formula, method, remark, S_vib(300 K) [k_B per atom], zero-point energy [meV/atom]
B48C37H15 glass (2.484 g/cm3), r2SCAN+rVV10, a learned potential made the glass; the glass is under strong stress, 0.694, 162
Al0.62Si0.38O0.793N0.598 glass, r2SCAN+rVV10, a learned potential made the glass, 1.48, 98.9
Fe55Hf17B8P20 glass (at.%), r2SCAN, a learned potential made the glass, 3.45, 42.3
amorphous Zr87Ti13 oxide, r2SCAN+rVV10, a learned potential made the glass, 2.21, 69.3
(HfO2)0.84(TiO2)0.16 glass, r2SCAN+rVV10, a learned potential made the glass, 2.38, 68.8
(Ta2O5)0.83(Al2O3)0.17 glass, r2SCAN+rVV10, a learned potential made the glass, 2.36, 74.4
(ZnO)0.592(In2O3)0.183(WO3)0.225 glass, r2SCAN+rVV10, a learned potential made the glass, 2.78, 63.1
(Al2O3)0.242(BaO)0.311(ZrO2)0.248(SiO2)0.199 glass, r2SCAN+rVV10, a learned potential made the glass, 2.29, 78.1
(ZnO)0.75(SiO2)0.17(SnO2)0.08 glass, r2SCAN+rVV10, a learned potential made the glass, 2.56, 68.9
(TiO2)0.936(Sc2O3)0.064 glass, r2SCAN+rVV10, a learned potential made the glass, 2.04, 74.3
(SiO2)0.753(ZrO2)0.124(TiO2)0.093(B2O3)0.031 glass, r2SCAN+rVV10, a learned potential made the glass, 1.85, 98.9
amorphous Co63Fe26B11, r2SCAN, a learned potential made the glass, 3.30, 42.7
Ge19As49S32 glass (at.%), r2SCAN+rVV10, a learned potential made the glass, 4.14, 34.7
Sb40Se55S5 glass (at.%), r2SCAN+rVV10, a learned potential made the glass, 5.38, 22.4
(Na2O)0.254(SiO2)0.507(Al2O3)0.239 glass, r2SCAN+rVV10, a learned potential made the glass, 2.07, 87.0
C79B12H9 glass (2.801 g/cm3), r2SCAN+rVV10, a learned potential made the glass; the glass is under strong stress, 0.510, 177
amorphous Co73Y19Hf8, r2SCAN, a learned potential made the glass, 4.15, 30.2
(SiO2)0.795(Al2O3)0.072(P2O5)0.072(Y2O3)0.06 glass, r2SCAN+rVV10, a learned potential made the glass, 1.78, 100
Ge35Sb32Te33 glass (at.%), r2SCAN+rVV10, a learned potential made the glass, 5.44, 21.3
(Al2O3)0.562(SrO)0.438 glass, r2SCAN+rVV10, a learned potential made the glass, 2.07, 80.6
As13Sb34Se53 glass (at.%), r2SCAN+rVV10, a learned potential made the glass, 5.34, 22.6
amorphous Al65Si35 oxynitride with 18% N, r2SCAN+rVV10, a learned potential made the glass, 1.54, 97.1
Si56H34C10 glass (2.097 g/cm3), r2SCAN+rVV10, a learned potential made the glass; the alloy has partly unmixed, 1.79, 139
Ge30Si28Se42 glass (at.%), r2SCAN+rVV10, a learned potential made the glass, 4.02, 37.5
Ga22Ge25Te53 glass (at.%), r2SCAN+rVV10, a learned potential made the glass, 5.27, 22.5
(In2O3)0.368(Ga2O3)0.342(ZnO)0.291 glass, r2SCAN+rVV10, a learned potential made the glass, 2.59, 64.0
amorphous Ga75Fe25, r2SCAN, a learned potential made the glass, 4.50, 28.1
(ZnO)0.883(Ga2O3)0.073(In2O3)0.045 glass, r2SCAN+rVV10, a learned potential made the glass, 2.79, 59.3
amorphous Ti61Si39 oxide, r2SCAN+rVV10, a learned potential made the glass, 1.95, 86.6
Co65Fe5B25P5 glass (at.%), r2SCAN, a learned potential made the glass, 2.80, 53.6
amorphous Al79B21 oxide, r2SCAN+rVV10, a learned potential made the glass, 1.49, 99.6
"Si79C21 glass (at.%, 2.414 g/cm3)", r2SCAN+rVV10, a learned potential made the glass, 2.00, 73.8